Calculated properties

With r2SCAN+rVV10 with HSE06 band edges, we obtain for a Tb-on-Dy antisite (Tb(Dy)) in monoclinic Cs3DyS6Tb2 in C2/m a unpaired electrons outside 4f shells (charge +1) of 1 and a unpaired electrons outside 4f shells (charge 0) of 0.00.